Simulation summary

According to HSE, the point defect In_Nb in zeta-niobium pentoxide (remark: further charges may be stable) has an emission width at 300 K (electron capture at charge -1) of 0.79 eV.